At the HSE06+D3 level, As4 Au4 S1 Se3 (P1, triclinic) shows a mean distance from Se to its 3 nearest neighbours of 2.481 Å.